{"formula": "rock-salt BaSe", "xc": "AM05", "conventional cell volume (8 atoms) [Å³]": 285.4}